First-principles data

Hg1 S2 Se2 Zn3 [Pm]; DFT (LDA); lowest optical-branch frequency at the BZ center (negative for an imaginary mode): 30.61 cm^-1
Al1 In2 Mg1 [I4̄m2]; MACE-MPA-0 (machine-learned potential); lowest optical-branch frequency at the BZ center (negative for an imaginary mode): 73.87 cm^-1
B1 Ca1 Cu3 [P4mm]; DFT (r2SCAN); lowest optical-branch frequency at the BZ center (negative for an imaginary mode): 82.15 cm^-1
CoB [Pnma], +3% shear strain between [001] and [010]; HISS; lowest optical-branch frequency at the BZ center (negative for an imaginary mode): 189.6 cm^-1
Al6 Cu1 Rh1 [Cmmm]; DFT-PBEsol; lowest optical-branch frequency at the BZ center (negative for an imaginary mode): 91.64 cm^-1; λep: 0.470; conduction-electron mean free path at room temperature: 10.02 nm
Ga2In2BN5 [Imm2]; DFT-PBEsol; lowest optical-branch frequency at the BZ center (negative for an imaginary mode): -251.9 cm^-1
Al1 Pt2 Ti1 [P4/mmm]; DFT (r2SCAN); lowest optical-branch frequency at the BZ center (negative for an imaginary mode): 80.49 cm^-1
As1 P1 Ru4 Si2 Sr2 [Amm2]; DFT (r2SCAN); lowest optical-branch frequency at the BZ center (negative for an imaginary mode): 116.2 cm^-1
Cd3HgTe4 [R3m], at 2 GPa; DFT-PBEsol; lowest optical-branch frequency at the BZ center (negative for an imaginary mode): 17.59 cm^-1
Ga2 Mg3 O6 [R3m]; DFT (r2SCAN); lowest optical-branch frequency at the BZ center (negative for an imaginary mode): 65.73 cm^-1
Br2 Li4 O1 [I4/mmm]; r2SCAN+D3(BJ)-ATM; lowest optical-branch frequency at the BZ center (negative for an imaginary mode): 92.98 cm^-1; ε∞ (isotropic average): 3.268; n∞ (orientational average): 1.808; double refraction (ne − no): 0.001
Mg1 Rb2 Sb2 Sr1 [P4̄m2]; DFT (r2SCAN); lowest optical-branch frequency at the BZ center (negative for an imaginary mode): 50.95 cm^-1; directionally averaged lattice thermal conductivity κL at room temperature: 0.746 W/(m·K); phonon thermal conductivity perpendicular to the c-axis at room temperature: 0.804 W/(m·K); c-axis κ_lat at room temperature: 0.629 W/(m·K); direction-averaged lattice contribution to the thermal conductivity at room temperature with every element isotopically pure: 0.748 W/(m·K)
potassium tetrathiophosphate [I4̄3m]; DFT-PBEsol; lowest optical-branch frequency at the BZ center (negative for an imaginary mode): 63.09 cm^-1; ε∞ (isotropic average): 3.684; n∞ (orientational average): 1.919; double refraction (ne − no): 0.000
ordered Hf₀.₇₅Ti₀.₂₅C [Pm3̄m]; hybrid DFT (HSE06); lowest optical-branch frequency at the BZ center (negative for an imaginary mode): 154.8 cm^-1
Bi4 Cd1 Ge2 Zn1 [I4̄], -3% biaxial strain in the (001) plane; DFT (r2SCAN); lowest optical-branch frequency at the BZ center (negative for an imaginary mode): 21.15 cm^-1
ordered YSb₀.₂P₀.₈ [Immm], +4.5% shear strain between [010] and [001]; SevenNet-0 (machine-learned potential); lowest optical-branch frequency at the BZ center (negative for an imaginary mode): 55.76 cm^-1
YPt6B2 [P6/mmm]; DFT-PBEsol; lowest optical-branch frequency at the BZ center (negative for an imaginary mode): 75.24 cm^-1; phonon-induced electrical resistivity parallel to the basal plane at room temperature: 9.381 μΩ cm; c-axis resistivity due to electron-phonon scattering at room temperature: 6.755 μΩ cm; λep: 0.227; conduction-electron mean free path at room temperature: 16.48 nm
Ga1 Hf2 Sb3 [P4̄m2], at 3 GPa; DFT (r2SCAN); lowest optical-branch frequency at the BZ center (negative for an imaginary mode): 80.25 cm^-1
Ag2Cu5 [I4/mmm]; MACE-MPA-0 (machine-learned potential); lowest optical-branch frequency at the BZ center (negative for an imaginary mode): 62.99 cm^-1
Bi1 Ru1 V1 [F4̄3m]; PET-MAD-S 1.6 (machine-learned potential); lowest optical-branch frequency at the BZ center (negative for an imaginary mode): 180.7 cm^-1
Be2HgZnS4 [R3m]; DFT-PBEsol; lowest optical-branch frequency at the BZ center (negative for an imaginary mode): 32.61 cm^-1
S3 Se2 Sn4 Sr1 [Immm]; DFT-PBEsol; lowest optical-branch frequency at the BZ center (negative for an imaginary mode): -75.76 cm^-1
Ba2 Br5 Cl1 In1 Tl1 [P1]; DFT (r2SCAN); lowest optical-branch frequency at the BZ center (negative for an imaginary mode): 31.91 cm^-1; ε∞ (isotropic average): 3.194; n∞ (orientational average): 1.787
Ba4 Br1 Cl1 P2 [P2/m]; GAM; lowest optical-branch frequency at the BZ center (negative for an imaginary mode): 53.60 cm^-1; ε∞ (isotropic average): 5.135; n∞ (orientational average): 2.266